Mo7Ru (space group Im-3m, cubic), on the lattice of V7Ru / LDA / DOS within ~0.2 eV of EF 0.884 states/eV per atom
ZrHf2C2 (space group Immm, orthorhombic) / LDA / DOS within ~0.2 eV of EF 0.477 states/eV per atom